PET-MAD-S 1.6 (machine-learned potential) run on tetragonal LaAgAsF (space group P4/nmm) finished: shear modulus (Hill average) = 37.31 GPa, Young's modulus (Hill average) = 97.01 GPa, elastic constant C11 = 151.6 GPa, elastic constant C12 = 54.51 GPa, elastic constant C13 = 63.51 GPa, elastic constant C33 = 86.82 GPa
r2SCAN+U run on monoclinic BaCeCl5 (space group C2/c) finished: nearest neighbours (Ce–Cl) = 2.84 Å, nearest neighbours (Ba–Cl) = 3.20 Å
MACE-MPA-0 (machine-learned potential) run on Mo2As2P (space group Imm2), Imm2 order with 30% unlike pairs finished: volume = 17 Å³ per atom
r2SCAN+rVV10 run on I-42m Cu2HgSiTe4(001) on Pnma Sb2Se3(100) finished: work of separation = 0.30 J/m², shortest distance across = 2.39 Å, interface dipole = 0.26 eV